First-principles data

Formula; Space group; Method; Resistivity at 300 K [μΩ cm]
Mg2RhAu; P4/mmm; r2SCAN; 6
ZrCuSiAs; P4/nmm; r2SCAN; 18
Y4Ru3Zn; P4/mmm; r2SCAN; 13
AcNiGe2Si; I4mm; PBEsol; 11